Simulation summary

[r2SCAN+U] MnV(P2O7)2 (space group P1): cell volume V = 254.0 Å³, number of formula units Z = 1
[vdW-DF-cx] Pb2BiTaO6 (space group Pmm2): unit cell volume (10 atoms) = 168.7 Å³
[PET-MAD-S 1.6 (machine-learned potential)] MgScTi (space group P3m1): unit-cell volume = 64.42 Å³, number of atoms in the cell = 3
[PET-MAD-S 1.6 (machine-learned potential)] BaLaAgS2Se (space group Cmcm): unit-cell volume = 667.1 Å³, number of atoms in the cell = 24
[r²SCAN] Nb3MoIr6Co6 (space group Imm2): volume of the conventional unit cell (Z = 2) = 437.2 Å³
[Stillinger-Weber (force field)] CdZn5S3Se3 (space group Cm): conventional cell volume = 531.7 Å³, number of formula units Z = 2
[r²SCAN] MgSe (space group I-43m): unit cell volume (16 atoms) = 525.7 Å³
[r2SCAN+rVV10] C15H20N2O2 (space group C2): unit cell volume (Z = 4) = 1335 Å³
[r2SCAN+U] Na3Ni3IO8 (space group R-3m): unit-cell volume (hexagonal axes, 45 atoms) = 525.6 Å³
[MACE-MPA-0 (machine-learned potential)] In2GaAs3 (space group I-4m2): unit cell volume = 333.2 Å³, number of formula units Z = 2, volume per atom = 27.76 Å³
[PBEsol] AuIn5 (space group P4/mmm): unit cell volume (6 atoms) = 142.5 Å³
[PET-OMat-S (machine-learned potential)] manganese metal (space group Im-3m) (remark: not the ground state): conventional cell volume (2 atoms) = 22.61 Å³, volume per atom = 11.31 Å³
[r²SCAN] MnTe2 (space group P-3m1): unit cell volume (Z = 1) = 81.87 Å³
[PBEsol] Sr3Ta2O8 (space group R-3m): volume of the conventional unit cell (hexagonal axes) = 603.9 Å³, number of atoms in the cell = 39
[rigid-ion Morse (force field)] ZrTiO4 (space group P2/c): volume of the unit cell (12 atoms) = 154.1 Å³
[r²SCAN] YCoIn (space group C2/m): unit cell volume (12 atoms) = 254.6 Å³, volume per atom = 21.22 Å³
[r²SCAN] Mg16Hf15CrB64 (space group P6/mmm): unit cell volume (96 atoms) = 937.0 Å³
[HSE06] MgCo4Ga3 (space group P4/mmm): unit cell volume (8 atoms) = 93.64 Å³
[HISS] YNbN2 (space group P6_3/mmc): unit cell volume = 95.21 Å³, number of atoms in the cell = 8
[r²SCAN] Sc4GeS3 (space group Pmmm): unit cell volume (Z = 1) = 148.7 Å³
[rev-vdW-DF2] ScAsSeTe2 (space group R-3m): volume of the conventional unit cell (hexagonal axes, Z = 6) = 802.3 Å³, volume per atom = 26.74 Å³
[PBE] NiCoGeO4 (space group Imma): cell volume V = 290.9 Å³, number of formula units Z = 4
[HSE06] SrAu2In (space group R-3m): conventional cell volume (hexagonal axes) = 310.2 Å³, number of formula units Z = 3, volume per atom = 25.85 Å³
[LDA] H6O2ICl (space group R3m) (remark: doubtful: it relaxed to a cell whose proportions differ from the given one's by over 8%): conventional cell volume (hexagonal axes, 30 atoms) = 371.3 Å³
[vdW-DF-cx] wurtzite aluminum nitride (space group P6_3mc): unit cell volume (Z = 2) = 42.43 Å³
[HSE06] ordered HfTa0.5Nb0.5C2 (space group Pmm2): unit cell volume = 93.49 Å³, number of atoms in the cell = 8
[r²SCAN] Ga5TiO4 (space group P-1): cell volume (Z = 4) = 607.2 Å³
[r2SCAN+rVV10] zinc-blende boron arsenide: cell volume V = 108.8 Å³, number of formula units Z = 4
[r²SCAN] Cs2NiPdC4N4Br2 (space group I4/mmm): cell volume V = 631.5 Å³, number of formula units Z = 2
[r²SCAN] platinum manganese (space group Pmma): cell volume V (4 atoms) = 60.13 Å³
[PBEsol] NdFeSi3 (space group I4mm): conventional cell volume (Z = 2) = 157.4 Å³
[PBEsol] WMoN2 (space group Pmm2): unit-cell volume = 39.96 Å³, number of formula units Z = 1